Simulation summary

Y2AgAu4Al3 in P-4m2, #115 by r²SCAN => states at the Fermi level 0.57 per eV per atom
SrAuAl2 in Cmcm, #63 by r²SCAN => states at the Fermi level 0.54 per eV per atom
FeCr4F12 in Immm, #71 by r2SCAN+U => states at the Fermi level 0.20 per eV per atom
ThPtIn in P-62m, #189 by r²SCAN => states at the Fermi level 0.41 per eV per atom